Within DFT (r2SCAN), rhombohedral Sb in R-3m (+2% biaxial strain in the (0001) plane) is found to have a Drude plasma energy (mean over directions) of 2.771 eV, a Drude plasma energy (in the basal plane) of 3.152 eV, a Drude plasma energy (along c) of 1.777 eV, a resistivity times mean free path, ρλ (mean over directions) of 66.11 10⁻¹⁶ Ω m², a resistivity times mean free path, ρλ (in the basal plane) of 52.93 10⁻¹⁶ Ω m² and a resistivity times mean free path, ρλ (along c) of 131.6 10⁻¹⁶ Ω m². palladium in #225 was studied in MS2, where its Drude plasma energy (mean over directions) equals 7.497 eV and its resistivity times mean free path, ρλ (mean over directions) equals 4.533 10⁻¹⁶ Ω m². Measurements on it find a plasma energy of 6.5 eV (crystalline, Drude fit).